compound  symmetry  system  theory  (+/0) level relative to the valence band maximum [eV]  (+/0) level's depth below the conduction band minimum [eV]
MgZnS2  P-4m2, No. 115  substitutional aluminum on the magnesium site  HSE06  3.75  0.06